{"formula": "Pb2SnSe2Te", "sg": "#164", "case": "+3% biaxial strain parallel to (10-10)", "xc": "DFT (r2SCAN)", "lattice parameter c [Å]": 11.14, "mass density [g cm⁻³]": 7.205, "⟨d_NN⟩ [Å]": 3.099, "shortest Te nearest-neighbour distance [Å]": 3.261, "maximum first-shell bond length around tellurium [Å]": 3.274, "ε_⊥ (normal to the (10-10) plane) [%]": -2.571}
{"formula": "Cs2TeO2F4", "sg": "I4/mmm", "case": "at 3 GPa", "xc": "hybrid DFT (HSE06)", "lattice parameter c [Å]": 9.665, "mass density [g cm⁻³]": 4.739, "shortest F nearest-neighbour distance [Å]": 1.935, "maximum first-shell bond length around fluorine [Å]": 1.935}